First-principles data

compound, space group, functional, "min ω_opt(Γ) (r2SCAN, < 0 if imaginary) [1/cm]", "frequency of the top phonon branch at Γ at the r2SCAN level, ignoring LO-TO splitting [1/cm]", lowest r2SCAN vibrational frequency among modes that double the unit cell (negative for an imaginary mode) [1/cm], r2SCAN most negative phonon frequency (0 if no imaginary modes) [1/cm], maximum phonon frequency (r2SCAN) [1/cm], mean phonon wavenumber at the r²SCAN level [1/cm]
Ag2BiTeI3, Pm, "r2SCAN+rVV10, harmonic", 22, 148, 11, 0, 151, 79